Task: estimate the PET-OMat-S (machine-learned potential) result for Li2CdSnTe4 in I-42m.
Answer: unit-cell volume 539.5 Å³ and number of formula units Z 2

Task: estimate the MACE-MPA-0 (machine-learned potential) result for HfZrTa2N4 in Pmm2.
Answer: cell volume (8 atoms) 89.67 Å³

Task: estimate the PET-OMat-S (machine-learned potential) result for AlIn3P2As2 in Pm.
Answer: unit cell volume 210.3 Å³ and number of formula units Z 1

Q: What does HSE12 give for Ba2Br5 in Ibam?
A: The conventional cell volume (28 atoms) is 926.7 Å³.